{"compound": "tetragonal ZrO2", "method": "BLYP", "unit cell volume [Å³]": 71.94, "number of formula units Z": 2}
{"compound": "hcp Cu", "method": "DFT (PBEsol)", "unit cell volume [Å³]": 22.71, "number of atoms in the cell": 2, "volume per atom [Å³]": 11.36}
{"compound": "ordered ScTe0.5S0.5", "space_group": "R-3m", "method": "optB88-vdW", "unit cell volume (hexagonal axes, 12 atoms) [Å³]": 255.8}
{"compound": "Li2Cd2Sn", "space_group": "P4/mbm", "method": "DFT (PBEsol)", "unit cell volume [Å³]": 196.8, "number of formula units Z": 2}
{"compound": "Rb2SnPo5", "space_group": "I4/mcm", "method": "r²SCAN+rVV10", "unit cell volume (Z = 4) [Å³]": 1256, "volume per atom [Å³]": 39.26}
{"compound": "Cd3HgZn2Te6", "space_group": "P3m1", "method": "PET-MAD-S 1.6 (machine-learned potential)", "unit cell volume [Å³]": 395.7, "number of formula units Z": 1, "volume per atom [Å³]": 32.98}
{"compound": "Li2PtAl", "space_group": "F-43m", "method": "r2SCAN meta-GGA", "unit cell volume [Å³]": 217.3, "number of atoms in the cell": 16, "volume per atom [Å³]": 13.58}
{"compound": "LiAgC2", "space_group": "P-6m2", "method": "r²SCAN+D3(BJ)-ATM+SOC", "unit cell volume (Z = 1) [Å³]": 63.92}
{"compound": "Tl4O5Te", "space_group": "I4/m", "method": "SevenNet-l3i5 (machine-learned potential)", "unit cell volume (20 atoms) [Å³]": 416.4, "volume per atom [Å³]": 20.82}
{"compound": "PrMg5", "space_group": "P6/mmm", "method": "r2SCAN meta-GGA", "unit cell volume (Z = 1) [Å³]": 154.0}
{"compound": "ordered In0.5Al0.5Sb", "space_group": "P-4m2", "method": "DFT-LDA", "unit cell volume [Å³]": 247.0, "number of atoms in the cell": 8}
{"compound": "Bi2NiMnO6", "space_group": "P21/c", "method": "r2SCAN meta-GGA", "unit cell volume (20 atoms) [Å³]": 230.0}
{"compound": "Mg3Zr", "space_group": "P-6m2", "method": "r²SCAN-L", "unit cell volume [Å³]": 87.48, "number of atoms in the cell": 4}
{"compound": "Hf2ZrTiS8", "space_group": "P-42m", "method": "DFT (PBEsol)", "unit cell volume [Å³]": 231.5, "number of formula units Z": 1, "volume per atom [Å³]": 19.29}
{"compound": "La2Rh4Zn5In", "space_group": "Cmmm", "method": "HSE06 hybrid DFT", "unit cell volume [Å³]": 441.1, "number of formula units Z": 2}
{"compound": "GeC2P4", "space_group": "Pn-3m", "method": "DFT (PBEsol)", "unit cell volume (Z = 2) [Å³]": 900.0}